Computed values

- tetragonal GaPd14Sc (space group P4/mmm): r2SCAN EFG tensor eigenvalue Vzz for Sc -0.59 ×10²¹ V/m², EFG asymmetry parameter η at the Sc site 0.00, absolute value of eQV_zz/h at the scandium nucleus 3.14 MHz, Sc NQR frequency ν_NQR (highest line) 0.673 MHz, EFG tensor eigenvalue Vzz for Ga -0.97 ×10²¹ V/m², EFG asymmetry parameter η at the Ga site 0.00
- tetragonal Mo5W2V (space group I4/mmm): LDA density of states within about 0.2 eV of the Fermi energy 0.529 states/eV per atom
- rhombohedral Ga4B6O15 (space group R3): r2SCAN electron Fröhlich parameter αe 1.95, binding energy of the electron polaron 170 meV, conduction-band polaron mass 0.77 m0, valence-band Fröhlich constant 5.22, E_bind of the hole polaron 474 meV, mean polar LO phonon energy 85 meV
- rhombohedral ordered ZnSn0.5Si0.5O3 (space group R3), (11-20) in-plane biaxial strain of +3.6%, no out-of-plane cell relaxation: rigid-ion Morse (force field) ΔE vs. the undeformed cell 35.47 meV/atom, average in-plane stress (tensile positive) 13.95 GPa
- orthorhombic Sn2CsGeSb3 (space group Pnma): HSE06 enthalpy of formation -0.18 eV per atom
- trigonal AlScTeO6 (space group P-31c), vacancy on the O sublattice: HSE06 (remark: further charges may be stable) E(+2/+1) - E_VBM 2.12 eV, E_CBM - E(+2/+1) 3.18 eV, E(+1/0) - E_VBM 2.18 eV, E_CBM - E(+1/0) 3.11 eV
- rhombohedral NpMg2CaO6 (space group R3), 237Np Mössbauer spectrum: r2SCAN neptunium isomer shift referenced to NpAl2 -63 mm/s
- orthorhombic mercury monoxide: r2SCAN+rVV10 (remark: without LO-TO splitting) highest-frequency Γ mode without LO–TO splitting 588 cm⁻¹
- orthorhombic TiCuLa2S5 (space group Cmc21), 600 K: r2SCAN lattice thermal conductivity along the a axis 2.0 W/mK, κL,b 1.1 W/mK, κ_lat (c axis) 1.3 W/mK
- O3-sodium cobalt oxide (space group R-3m), +1% strain along [1-100], no Poisson relaxation: HSE03 calculated Eg^dir 3.906 eV
- Pb4SSe2Te (space group C2/m): PBEsol (remark: doubtful) CBM effective mass 0.11 m0
- SrNiSn3 (space group Cmmm): r2SCAN unscreened intraband plasma energy 3.99 eV, minimum Drude plasma frequency over polarization directions 2.52 eV, lowest bulk plasmon energy 12.82 eV, opaque-surface solar absorptance α_sol 46 %, luminous transmittance T_lum for a 10 nm thin film 24 %, width of the hyperbolic region 0.00 eV